First-principles data

Calculations on W2Te3S (space group Cm) with r2SCAN+rVV10 yield a cell volume of 575.2 Å³ and a number of atoms in the cell of 24.

Calculations on zinc blende AlSb with LAK yield a cell volume of 246.1 Å³ and a number of formula units Z of 4.